compound, space group, system, functional, remark, result
Sr2RhTaO6, I4/m, Rh on Sr's site, HSE06 hybrid DFT, -, charge-state transition level (+/0) referenced to the VBM 0.92 eV; charge-state transition level (+/0) under the CBM 2.10 eV
monoclinic 4BS, P21/c, "Cl_O defect, Wyckoff position 4e at (0.14, 0.67, 0.21)", r2SCAN with HSE06 band edges, further charges may be stable, charge-state transition level (+/0) referenced to the VBM 3.01 eV; charge-state transition level (+/0) under the CBM 0.44 eV
polar orthorhombic hafnia, Pca21, F_O–La_Hf, HSE06 hybrid DFT, the host may rearrange around F_O–La_Hf(+2), charge-state transition level (2+/+) referenced to the VBM 0.46 eV; charge-state transition level (2+/+) under the CBM 5.63 eV
wolframite-type gallium tantalate, -, H_i defect, HSE06 hybrid DFT, further charges may be stable, charge-state transition level (+/0) referenced to the VBM 4.84 eV; charge-state transition level (+/0) under the CBM 0.34 eV; charge-state transition level (0/−) referenced to the VBM 5.00 eV; charge-state transition level (0/−) under the CBM 0.18 eV